At the PBE level, GeAs2O4F2 in C2/c shows a unit-cell volume of 710.3 Å³ and a number of atoms in the cell of 36.